Calculated properties

Cs4 In4 O7 (No. 5)
functional: r²SCAN+rVV10
volume of the unit cell: 643.2 Å³
number of atoms in the cell: 30
volume per atom: 21.44 Å³

Ba2 O3 Pd1 (No. 71)
functional: GAM
volume of the unit cell: 223.1 Å³
number of formula units Z: 2
volume per atom: 18.59 Å³

Hf3B4 (Immm)
functional: HSE06
volume of the unit cell: 162.6 Å³
number of formula units Z: 2

Al1 I6 Sb1 (No. 12)
functional: r²SCAN+D4
volume of the unit cell: 1401 Å³
number of atoms in the cell: 32

S2 Se1 Te1 Zn4 (No. 82)
functional: Stillinger-Weber (force field)
volume of the unit cell: 365.0 Å³
number of formula units Z: 2
volume per atom: 22.81 Å³

pyrochlore Ca2Ta2O7
functional: r2SCAN
volume of the unit cell (Z = 8): 1135 Å³
volume per atom: 12.90 Å³

Bi1 Ga1 Ge10 O24 (No. 35)
functional: r2SCAN
volume of the unit cell: 698.4 Å³
number of atoms in the cell: 72
volume per atom: 9.700 Å³

B1 Mo3 N5 (No. 1)
functional: r2SCAN
volume of the unit cell (Z = 6): 590.2 Å³
volume per atom: 10.93 Å³

Ge2 Ir1 Ni5 (No. 55)
functional: r2SCAN
volume of the unit cell (16 atoms): 186.9 Å³

Cu1 F64 H16 Na15 Pt8 (No. 5)
functional: r2SCAN
volume of the unit cell (208 atoms): 2361 Å³

Fe1 Ge1 Nb4 (No. 124)
functional: r2SCAN
volume of the unit cell: 198.7 Å³
number of atoms in the cell: 12

O3 W1 (No. 14)
functional: PBEsol
volume of the unit cell: 218.4 Å³
number of atoms in the cell: 16
volume per atom: 13.65 Å³